First-principles data

At the DFT-r2SCAN level, ZnIn6Al2SnN10 (space group P1) shows a volume of the unit cell of 279.8 Å³ and a number of atoms in the cell of 20.
According to DFT (LDA), MgSnPBi (space group I212121) has a volume of the unit cell (Z = 4) of 464.9 Å³.
At the BLYP level, BaLaO2Cl (space group P4mm) shows a volume of the unit cell of 136.5 Å³ and a number of atoms in the cell of 5.
According to MACE-MPA-0 (machine-learned potential), AgSbSSe (space group R3m) has a volume of the unit cell (hexagonal axes, 12 atoms) of 352.5 Å³.